## Br4CoNi [P2/m]
rev-vdW-DF2 results
remark: another spin order may be lower
total magnetic moment: 4.88 μB per formula unit